Crystal  Space group  Case  Functional  Remark  Result
Sn8Ge7Si  P3m1  neutral Sn vacancy (site 4 of 8), 48-atom cell  r2SCAN meta-GGA  -  density of states within about 0.4 eV of the Fermi level 0.177 states/eV per atom
hexagonal LaAl3Ge2  P63/mmc  neutral Ge vacancy defect, 48-atom cell  r2SCAN+rVV10  -  density of states within about 0.4 eV of the Fermi level 0.401 states/eV per atom
cubic germanium diphosphide (GeP2)  Pa-3  -  HSE06 hybrid DFT  -  density of states within about 0.4 eV of the Fermi level 0.178 states/eV per atom
Ti2AlC MAX phase  -  -  rMS-RPBEl  -  density of states within about 0.4 eV of the Fermi level 0.380 states/eV per atom
orthorhombic WVS3Se  Imm2  As substituting for S (site 2 of 3), 1 in 12  MS0  -  density of states within about 0.4 eV of the Fermi level 0.223 states/eV per atom; spin polarisation near the Fermi level 18.70 %; net spin moment of the cell 4.507 μB; largest spin moment on one atom 1.202 μB
Sr5Ga5Bi  P-6m2  -  r2SCAN meta-GGA  -  density of states within about 0.4 eV of the Fermi level 0.274 states/eV per atom
orthorhombic Ti6W5Al  Immm  +1.5% uniaxial strain along [100]  TM  -  density of states within about 0.4 eV of the Fermi level 1.123 states/eV per atom
monoclinic Al3Te4  C2/m  -  r2SCAN+D3(BJ)  -  density of states within about 0.4 eV of the Fermi level 0.200 states/eV per atom
Au4Ag3In3Sn2  R3m  -  optPBE-vdW  -  density of states within about 0.4 eV of the Fermi level 0.349 states/eV per atom
orthorhombic BaSrGe2  Pmc21  neutral Sr vacancy defect, 32-atom cell  rev-vdW-DF2  -  density of states within about 0.4 eV of the Fermi level 0.423 states/eV per atom
inverse Heusler Fe2NiGa  -  -  DFT-LDA  -  density of states within about 0.4 eV of the Fermi level 0.808 states/eV per atom; spin polarisation near the Fermi level -30.10 %; largest spin moment on one atom 2.434 μB; magnetocrystalline anisotropy (positive for an easy axis) 0.000 meV/atom; magnetocrystalline anisotropy per volume (positive for an easy axis) 0.000 MJ/m³; orbital moment of the most magnetic element 0.056 μB
monoclinic Ca2Al3Se6  C2/m  -  DFT-LDA  -  density of states within about 0.4 eV of the Fermi level 0.342 states/eV per atom
MgCdGe2P4  R3m  2 + 2 superlattice  AM05  -  density of states within about 0.4 eV of the Fermi level 0.220 states/eV per atom
Sc2ZnAl3  P63/mmc  -  r2SCAN meta-GGA  -  density of states within about 0.4 eV of the Fermi level 0.637 states/eV per atom
Ti2TaCo8Al  Pmm2  Nb substituting for Ti (next to 2 Al, 12 Co and 2 Ti), 1 in 4  r2SCAN meta-GGA  doubtful  density of states within about 0.4 eV of the Fermi level 0.994 states/eV per atom; spin polarisation near the Fermi level -23.01 %; net spin moment of the cell 17.88 μB; largest spin moment on one atom 1.467 μB
tetragonal Mo2RhPt  P4/mmm  -  HISS  -  density of states within about 0.4 eV of the Fermi level 0.442 states/eV per atom
LaZrTaN3  P21/m  neutral La vacancy, 24-atom cell  WC  -  density of states within about 0.4 eV of the Fermi level 0.348 states/eV per atom
hexagonal CoPtNi6  P-6m2  -  HSE06 hybrid DFT  doubtful: the cells may be in different spin or electronic states, so their differences needn't come from the stated change  density of states within about 0.4 eV of the Fermi level 0.371 states/eV per atom; spin polarisation near the Fermi level -40.21 %; largest spin moment on one atom 2.301 μB
cubic Ti3Cu3O  Fd-3m  In substituting for Cu (12-fold site), 1 in 12  HSE06 hybrid DFT  doubtful: the average over energy may be far from the value at the Fermi level itself, and can even change the other way  density of states within about 0.4 eV of the Fermi level 0.583 states/eV per atom
tetragonal Nb5Pd2  I4/mmm  -  r2SCAN+SOC  -  density of states within about 0.4 eV of the Fermi level 0.872 states/eV per atom
Ti2Mo2AlC3  P3m1  N substituting for C (site 6 of 6), 16.7% N  DFT (PBEsol)  -  density of states within about 0.4 eV of the Fermi level 0.457 states/eV per atom
rhombohedral Mg3CdPd6Si2  R3m  -  r2SCAN+rVV10  -  density of states within about 0.4 eV of the Fermi level 0.254 states/eV per atom
monoclinic HfZr3S2Se4Te2  Cm  -  rVV10  -  density of states within about 0.4 eV of the Fermi level 0.173 states/eV per atom; shear modulus (Hill average) 19.51 GPa; Young's modulus (Hill average) 48.33 GPa; highest zone-centre vibration of the computed cell 282.7 cm⁻¹; energy of mixing from Zr2SSe2Te and Hf2SSe2Te in the Pm structure 1.177 meV/atom; Poisson's ratio (Hill average) 0.239
hexagonal Nb3Te4  P63/m  Bi substituting for Nb, 1 in 12  rev-vdW-DF2  -  density of states within about 0.4 eV of the Fermi level 0.487 states/eV per atom